Computed values

RbNaSe (space group P4/nmm, tetragonal) by MACE-MPA-0 (machine-learned potential) -> formation energy -1.10 eV/atom
Nd4Ni3O8 (space group I4/mmm, tetragonal) by r2SCAN+U -> formation energy -2.67 eV/atom
Ba2ZnAl (space group Imm2, orthorhombic) by r2SCAN -> formation energy -0.17 eV/atom
TaTiN2 (space group Pmma, orthorhombic) by HSE06 (remark: doubtful: it includes the strain energy of another functional's geometry) -> formation energy -1.23 eV/atom